First-principles data

With r2SCAN+U, we obtain for CaBiFeO₅ [P2₁/c] a volume of the unit cell of 490.9 Å³, a number of formula units Z of 4 and a volume per atom of 15.34 Å³.
With hybrid DFT (HSE06), we obtain for 2-manganese tetraphosphide [P1̄] a cell volume V (10 atoms) of 142.6 Å³.
Calculations on ZrFe₂OsB₂ [Cmmm] with MACE-MPA-0 (machine-learned potential) yield a unit cell volume (Z = 2) of 136.3 Å³.
Calculations on LaSc₂In₃ [P4/mmm] with SG4 yield a unit-cell volume (Z = 1) of 145.1 Å³ and a volume per atom of 24.18 Å³.
Calculations on BaCu₄As₂ [Cmmm] with MACE-MPA-0 (machine-learned potential) yield a volume of the conventional unit cell (14 atoms) of 270.0 Å³ and a volume per atom of 19.28 Å³.
With WC, we obtain for SiZr₂TiO₈ [I4̄] a cell volume V of 246.1 Å³, a number of atoms in the cell of 24 and a volume per atom of 10.26 Å³.
Calculations on Cs₂V₅O₁₃ [I4mm] with r2SCAN+U+rVV10 yield a unit cell volume of 681.2 Å³, a number of formula units Z of 2 and a volume per atom of 17.03 Å³.
With DFT (PBEsol), we obtain for Sn₂GePb [P3m1] a unit cell volume of 263.5 Å³ and a number of atoms in the cell of 8.
With MACE-MPA-0 (machine-learned potential), we obtain for BaTe2O6 [Cmcm] a unit-cell volume (36 atoms) of 563.8 Å³.
Calculations on Mo₂Ga₂C [P6₃/mmc] with DFT (r2SCAN) yield a unit cell volume (10 atoms) of 144.5 Å³.
Calculations on Mg₂CdHg₂Te₅ [C222] with hybrid DFT (HSE06) yield a cell volume of 1388 Å³ and a number of formula units Z of 4.
With EAM (force field), we obtain for cobalt [Fm3̄m] a conventional cell volume (4 atoms) of 44.69 Å³ and a volume per atom of 11.17 Å³.